First-principles data

Compound & Symmetry & Theory & Result \\
\hline
Mg4In10Ga & I4/m & DFT-r2SCAN & ρλ along the worst axis 19.6 ×10⁻¹⁶ Ω m² \\
FeCo5Pt6 & Immm & DFT-r2SCAN & ρλ along the worst axis 10.8 ×10⁻¹⁶ Ω m²; charge-current spin polarization Pj 66 % \\
tungsten phosphide WP2 & Cmc21 & DFT-r2SCAN & ρλ along the worst axis 74.2 ×10⁻¹⁶ Ω m² \\
Mg8IrAg2 & Immm & DFT-r2SCAN & ρλ along the worst axis 24.6 ×10⁻¹⁶ Ω m² \\
scandium zirconium silicide ScZrSi & P-62m & DFT-r2SCAN & ρλ along the worst axis 44.7 ×10⁻¹⁶ Ω m² \\
CuSbAs2 & I-42d & r2SCAN+rVV10 & ρλ along the worst axis 126 ×10⁻¹⁶ Ω m² \\
Ta-Co-Ni compound TaCoNi2 & Pmmn & DFT-r2SCAN & ρλ along the worst axis 23.1 ×10⁻¹⁶ Ω m² \\
Mn-Ir compound MnIr5 & Cm & DFT-r2SCAN & ρλ along the worst axis 17.0 ×10⁻¹⁶ Ω m² \\
Zr4Ru2Rh & R-3m & DFT-r2SCAN & ρλ along the worst axis 15.7 ×10⁻¹⁶ Ω m² \\
barium nickel palladium germanide BaNiPdGe2 & I-4m2 & DFT-r2SCAN & ρλ along the worst axis 32.2 ×10⁻¹⁶ Ω m² \\
TmPtGa & Pnma & DFT-r2SCAN & ρλ along the worst axis 24.2 ×10⁻¹⁶ Ω m² \\
Sc-Ti-In compound Sc3TiIn4 & P4/mmm & DFT-r2SCAN & ρλ along the worst axis 47.9 ×10⁻¹⁶ Ω m²; charge-current spin polarization Pj -3 % \\
Zr2TiAuC & P4/mmm & DFT-r2SCAN & ρλ along the worst axis 23.7 ×10⁻¹⁶ Ω m² \\
niobium nickel antimonide NbNi6Sb & Pmm2 & DFT-r2SCAN & ρλ along the worst axis 15.1 ×10⁻¹⁶ Ω m² \\
Ti4ZnSnN2 & P-6m2 & DFT-r2SCAN & ρλ along the worst axis 35.4 ×10⁻¹⁶ Ω m² \\
calcium titanium ruthenium oxide CaTiRuO6 & P-3 & DFT-r2SCAN & ρλ along the worst axis 90.5 ×10⁻¹⁶ Ω m²; charge-current spin polarization Pj 100 % \\